{"compound": "MgLa₂O₄", "space_group": "Cmce, no. 64", "method": "HSE06", "unit cell volume (28 atoms) [Å³]": 382.7}
{"compound": "SrZn₂Ge₂", "space_group": "I4/mmm, no. 139", "method": "r²SCAN", "unit cell volume (Z = 2) [Å³]": 205.1}
{"compound": "Zr2Ni2In", "space_group": "P4/mbm", "method": "r²SCAN", "unit cell volume [Å³]": 171.3, "number of atoms in the cell": 10}
{"compound": "AuCd₄", "space_group": "I4/mmm, no. 139", "method": "optB88-vdW", "unit cell volume [Å³]": 214.1, "number of atoms in the cell": 10}
{"compound": "Ta₃RuV₂N₆", "space_group": "P6̄, no. 174", "method": "PBEsol", "unit cell volume (Z = 1) [Å³]": 124.5}
{"compound": "GdMg6Rh3", "space_group": "P6/mmm", "method": "r²SCAN", "unit cell volume [Å³]": 190.3, "number of atoms in the cell": 10}
{"compound": "CsKTe", "space_group": "P4/nmm, no. 129", "method": "HSE06", "unit cell volume [Å³]": 288.4, "number of formula units Z": 2, "volume per atom [Å³]": 48.06}
{"compound": "L10 TiGa", "method": "rSCAN", "unit cell volume (2 atoms) [Å³]": 30.82}
{"compound": "NaRhSe2", "space_group": "R3m", "method": "PBEsol", "unit cell volume (hexagonal axes) [Å³]": 244.7, "number of atoms in the cell": 12, "volume per atom [Å³]": 20.39}
{"compound": "K₆OSI₂", "space_group": "Fm3̄m, no. 225", "method": "MACE-MPA-0 (machine-learned potential)", "unit cell volume (40 atoms) [Å³]": 1441, "volume per atom [Å³]": 36.02}
{"compound": "Sc₂PbS₄", "space_group": "R3̄m, no. 166", "method": "LDA", "unit cell volume (hexagonal axes) [Å³]": 495.5, "number of atoms in the cell": 21}
{"compound": "Ag₂NiSiSe₄", "space_group": "P1, no. 1", "method": "r2SCAN+rVV10", "unit cell volume [Å³]": 183.8, "number of atoms in the cell": 8}